Calculated properties

Within r2SCAN, Cr3MnIr12 (P4/mmm) is found to have a μ_0M_s of 0.33 T and a spin polarization P at the Fermi energy of 44 %.
Within r2SCAN, Sc5IrPt4 (P4/mmm) is found to have a μ_0M_s of 0.007 T and a spin polarization P at the Fermi energy of 5 %.